First-principles data

1. IrLi5OsSi3 (R3m): DFT (r2SCAN) E_f -0.35 eV atom⁻¹
2. MnO3V (Cc): r²SCAN+U net spin moment 0.00 μ_B/atom
3. K2LiScBi2 (Ibam): DFT (PBE) density ρ 4.36 g cm⁻³, decomposition energy ΔEd (compound minus competing phases) -71 meV/atom, E_coh 2.68 eV atom⁻¹
4. NaO4SnV (Cmcm): hybrid DFT (HSE06) calculated band gap 2.76 eV
5. BeO6V2 (I4/mmm): DFT (r2SCAN) density ρ 1.68 g cm⁻³, decomposition energy ΔEd (compound minus competing phases) 11 meV/atom, E_coh 5.93 eV atom⁻¹
6. Ge6HBr5 (P3m1): HSE06 with spin-orbit coupling Eg,dir − Eg (HSE06+SOC) 0.00 eV, decrease in the HSE06 bandgap on including SOC 0.12 eV
7. (001)-oriented B33 NiZr surface (Cmcm), 12.2 Å thick layer: SCAN work function Φ 3.96 eV
8. Nd2Sb (I4/mmm): r²SCAN+rVV10 density ρ 7.46 g cm⁻³, decomposition energy ΔEd (compound minus competing phases) -3 meV/atom
9. HgGaAlTe4 (I-4): hybrid DFT (HSE06) calculated minimum direct band gap 1.60 eV
10. HO2Pa (P63/mmc): DFT (r2SCAN) density ρ 10.48 g cm⁻³
11. BaGaSbO (Pmn21), carriers: holes: a model fitted to full electron-phonon transport (PBEsol, on bands fitted to HSE06's, with spin-orbit coupling) highest direction-averaged hole power factor (PF), modeled by a fit to full matrix elements 11 μW/(cm K²)
12. ilmenite-type NiO3Ti: DFT (PBE) density ρ 5.02 g cm⁻³, decomposition energy ΔEd (compound minus competing phases) 92 meV/atom, E_coh 5.96 eV atom⁻¹; vs measured: density 5.097 g/cm³